With PBEsol, we obtain for Lu4ZrAg5 (space group P4/mmm, No. 123) a DOS near EF (about ±0.2 eV) of 0.775 states/eV per atom, a Hill shear modulus of 30.65 GPa, a VRH Young's modulus of 82.53 GPa, an elastic stiffness coefficient c11 of 112.2 GPa, an elastic stiffness coefficient c12 of 78.85 GPa and an elastic stiffness coefficient c13 of 77.65 GPa.

Calculations on La15GdO24 (space group C2, No. 5) with r2SCAN yield an electron effective mass at 9° from the a axis of 0.75 m_0 and an effective mass of electrons in the plane perpendicular to that direction of 0.73 m_0.

With HSE06+BSE, we obtain for C2H3N (space group Cmc21, No. 36) (3 GPa) a lowest direct exciton binding energy of 2.909 eV, a first bright exciton energy EX of 5.125 eV and a refractive index at 589 nm including excitonic effects of 1.727.

With r²SCAN+rVV10, we obtain for C20H8Cl2N4O4 (space group P21/c, No. 14) a NN C–H separation of 1.08 Å, a NN C–O separation of 1.21 Å, a NN C–N separation of 1.32 Å, a nearest-neighbour spacing d(C–C) of 1.38 Å and a NN C–Cl separation of 1.74 Å.

Calculations on a 2D form of Sb2SeTe2 (space group P-1, No. 2) (thickness 1 layer) with r²SCAN+D3(BJ) yield an energy of cleavage of 0.3 J m-2.

Calculations on a substitutional La impurity at the Ba site (La(Ba)) in Ba3Al(BO3)3 (space group R-3, No. 148) with r²SCAN with HSE06 band edges (remark: further charges may be stable) yield an unpaired electron count at charge +1 of 0.00 and an unpaired electron count at charge 0 of 1.

With r²SCAN+U, we obtain for NiGeO3 (space group Pmma) an O 2p electron count per atom (filled states) of 5.1 and a centre of gravity of the occupied O 2p states with respect to the top of the valence band of -3.78 eV.

With r2SCAN, we obtain for HfTa2Mn3 (space group P4/mmm, No. 123) a G of 103 GPa, an E-modulus of 268 GPa, a Poisson ratio (ν) of 0.30, a volumetric mass density of 13.4 g/cm^3, a hydrostatic bulk modulus of 218 GPa and a Ranganathan–Ostoja-Starzewski anisotropy index of 0.57.

With Boltzmann equation in PET-MAD, on a structure that the potential relaxed and DFT didn't, we obtain for orthorhombic MgSiN2 (space group Pna21) (temperature: 300, grain: 1000) a mean phonon thermal conductivity κph at 300 K and 1000 nm grain size from the Boltzmann transport equation with a machine-learned interatomic potential of 39.69 W/m-K.

With r²SCAN+rVV10, we obtain for the AuSn(10-11)/PbS(100) interface a shortest interatomic distance across the interface of 2.55 Å.

Calculations on electron transport in HgCd3S4 (space group Pmn21, No. 31) with r²SCAN + SOC yield a thermoelectric power at 300 K and a carrier density of 1e+18 cm⁻³ of -239 μV/K, a thermoelectric power at 300 K and a carrier density of 1e+19 cm⁻³ of -86 μV/K and a thermoelectric power at 300 K and a carrier density of 1e+20 cm⁻³ of -24 μV/K.

With r2SCAN, we obtain for RaSn(BO3)2 (space group R-3, No. 148) a distance to the convex hull of 0.0 meV atom⁻¹, an E_coh of 5.99 eV atom⁻¹, a volumetric mass density of 5.74 g/cm^3 and a formation enthalpy with spin-orbit coupling of -2.574 eV atom⁻¹.

With r2SCAN, we obtain for MgTi2O4 (space group R3m, No. 160) (wavelength: 555, thickness: 200) a red–green coordinate a* of 26, a CIELAB yellow-blue coordinate b* of 29, a metric chroma (C*) of 39, a flat-surface absorptance averaged over the solar spectrum of 65 % and a bandwidth of hyperbolic dispersion of 0.29 eV.

With HSE06, we obtain for a substitutional Sm impurity at the Hg site (Sm(Hg)) in HgCdS2 (space group Pmn21, No. 31) (remark: 4f levels left out) a charge-state transition level (+/0) referenced to the VBM of 1.24 eV and a charge-state transition level (+/0) under the CBM of 0.00 eV.

Calculations on O substituting for S in WC-type HfS (space group P-6m2) (1 in 18) with AM05 yield a DOS near EF (about ±0.4 eV) of 0.120 states/eV per atom.

Calculations on Ca4SrO5 (space group I4/m, No. 87) with DD-r²SCANH yield a calculated energy gap of 6.6 eV.